YGa4AlN6 [P3m1] by r2SCAN+D3(BJ) => unit cell volume 145.3 Å³, number of atoms in the cell 12
Ge1 Mn1 Pt1 [#194] by PET-OMat-S (machine-learned potential) => volume of the conventional unit cell (Z = 2) 92.33 Å³
Si1 Sn1 [#186] by HSE06 => cell volume 325.2 Å³, number of formula units Z 6
K3BaSc4AsSe7 [Cm] by r²SCAN => volume of the conventional unit cell (32 atoms) 844.8 Å³
Bi1 Pd6 Zr1 [#123] by r²SCAN => unit cell volume 133.0 Å³, number of atoms in the cell 8
B1 lithium chloride by r²SCAN => volume of the unit cell (Z = 4) 133.6 Å³, volume per atom 16.70 Å³
Ga3 In1 O6 [#146] by GGA-PBEsol => volume of the conventional unit cell (hexagonal axes) 312.9 Å³, number of atoms in the cell 30
Ga2 In1 Pt3 [#191] by GGA-PBEsol => cell volume V 108.7 Å³, number of atoms in the cell 6, volume per atom 18.11 Å³